Simulation summary

DFT-r2SCAN predicts that CaNiCu2 (R-3m, rhombohedral) has an energy above the hull (EAH) of 18 meV per atom, a cohesion energy of 3.73 eV per atom, an electronic DOS g(EF) of 0.43 per eV per atom, a Sommerfeld constant without mass enhancement of 4.08 mJ/(mol K²) and a volumetric mass density of 6.19 g/cm^3.
DFT-r2SCAN gives WMn3B4 (Pm) an energy above the hull (EAH) of 16 meV per atom, a cohesion energy of 5.74 eV per atom, an electronic DOS g(EF) of 0.23 per eV per atom, a Sommerfeld constant without mass enhancement of 4.40 mJ/(mol K²), a volumetric mass density of 8.98 g/cm^3 and an E_form (SOC) of -0.431 eV per atom.
DFT-r2SCAN predicts that BaMg2NiGa (P4/mmm, tetragonal) has an energy above the hull (EAH) of 83 meV per atom, a cohesion energy of 2.81 eV per atom, an electronic DOS g(EF) of 0.28 per eV per atom, a Sommerfeld constant without mass enhancement of 3.35 mJ/(mol K²) and a volumetric mass density of 4.43 g/cm^3.
DFT-r2SCAN gives ordered Zr0.5Ti0.5PdCuIn (P-4m2, tetragonal) an energy above the hull (EAH) of 11 meV per atom, a cohesion energy of 4.36 eV per atom, an electronic DOS g(EF) of 0.42 per eV per atom, a Sommerfeld constant without mass enhancement of 4.00 mJ/(mol K²) and a volumetric mass density of 8.96 g/cm^3.
DFT-r2SCAN gives Nb2FeRu5B2 (P4/mbm) an energy above the hull (EAH) of 0.0 meV per atom, a cohesion energy of 6.59 eV per atom, an electronic DOS g(EF) of 0.43 per eV per atom, a Sommerfeld constant without mass enhancement of 10.1 mJ/(mol K²) and a volumetric mass density of 10.05 g/cm^3.
DFT-r2SCAN predicts that hcp gold (Au) (P6_3/mmc, hexagonal) has an energy above the hull (EAH) of 7 meV per atom, a cohesion energy of 3.42 eV per atom, an electronic DOS g(EF) of 0.28 per eV per atom, a Sommerfeld constant without mass enhancement of 0.66 mJ/(mol K²), a volumetric mass density of 18.61 g/cm^3 and an E_form (SOC) of 0.008 eV per atom. In experiments on Au (Fm-3m), the Sommerfeld coefficient is 0.741 mJ/(mol K²) and the density is 19.32 g/cm³ (cast). In experiments on Au (fcc, Fm-3m), the cohesive energy is 3.81 eV per atom.
DFT-r2SCAN gives Ag3BiO4 (P-43n) an energy above the hull (EAH) of 98 meV per atom, a cohesion energy of 3.20 eV per atom, an electronic DOS g(EF) of 0.47 per eV per atom, a Sommerfeld constant without mass enhancement of 8.88 mJ/(mol K²), a volumetric mass density of 8.59 g/cm^3 and an E_form (SOC) of -0.368 eV per atom.
r2SCAN+rVV10 predicts that AgSn3Se4 (Cmmm, orthorhombic) has an energy above the hull (EAH) of 37 meV per atom, a cohesion energy of 3.43 eV per atom, an electronic DOS g(EF) of 0.41 per eV per atom, a Sommerfeld constant without mass enhancement of 7.68 mJ/(mol K²), a volumetric mass density of 6.55 g/cm^3 and an E_form (SOC) of -0.372 eV per atom.
DFT-r2SCAN gives Ti4FeCo5 (P4/mmm) an energy above the hull (EAH) of 8 meV per atom, a cohesion energy of 5.07 eV per atom, an electronic DOS g(EF) of 0.47 per eV per atom, a Sommerfeld constant without mass enhancement of 11.0 mJ/(mol K²) and a volumetric mass density of 6.94 g/cm^3.
DFT-r2SCAN gives CeEu4S5 (I4/mmm, tetragonal) an energy above the hull (EAH) of 4 meV per atom, a cohesion energy of 5.18 eV per atom, an electronic DOS g(EF) of 0.31 per eV per atom, a Sommerfeld constant without mass enhancement of 7.4 mJ/(mol K²) and a volumetric mass density of 6.03 g/cm^3.
DFT-r2SCAN predicts that V4Rh3Pt (Pmma, orthorhombic) has an energy above the hull (EAH) of 38 meV per atom, a cohesion energy of 5.55 eV per atom, an electronic DOS g(EF) of 0.92 per eV per atom, a Sommerfeld constant without mass enhancement of 17.28 mJ/(mol K²), a volumetric mass density of 10.68 g/cm^3 and an E_form (SOC) of -0.463 eV per atom.
DFT-r2SCAN predicts that TiRh4Zn2Ga (P4/mmm, tetragonal) has an energy above the hull (EAH) of 0.0 meV per atom, a cohesion energy of 4.81 eV per atom, an electronic DOS g(EF) of 0.21 per eV per atom, a Sommerfeld constant without mass enhancement of 4.00 mJ/(mol K²) and a volumetric mass density of 10.1 g/cm^3.
DFT-r2SCAN predicts that YNi2Ga (Pmma, orthorhombic) has an energy above the hull (EAH) of 10 meV per atom, a cohesion energy of 4.62 eV per atom, an electronic DOS g(EF) of 0.51 per eV per atom, a Sommerfeld constant without mass enhancement of 4.80 mJ/(mol K²) and a volumetric mass density of 7.15 g/cm^3.
DFT-r2SCAN predicts that Y5Rh2Ir (Pbam, orthorhombic) has an energy above the hull (EAH) of 51 meV per atom, a cohesion energy of 5.54 eV per atom, an electronic DOS g(EF) of 0.49 per eV per atom, a Sommerfeld constant without mass enhancement of 9.28 mJ/(mol K²), a volumetric mass density of 7.23 g/cm^3 and an E_form (SOC) of -0.708 eV per atom.
r2SCAN+U gives Ce4CIBr4 (C2/m) an energy above the hull (EAH) of 0.0 meV per atom, an electronic DOS g(EF) of 0.30 per eV per atom, a Sommerfeld constant without mass enhancement of 7.2 mJ/(mol K²), a volumetric mass density of 5.36 g/cm^3 and a DOS(EF) (with SOC) of 0.30 per eV per atom.
DFT-r2SCAN gives HfGaGe (Cmcm, orthorhombic) an energy above the hull (EAH) of 19 meV per atom, a cohesion energy of 4.85 eV per atom, an electronic DOS g(EF) of 0.36 per eV per atom, a Sommerfeld constant without mass enhancement of 2.52 mJ/(mol K²), a volumetric mass density of 10.06 g/cm^3 and an E_form (SOC) of -0.490 eV per atom.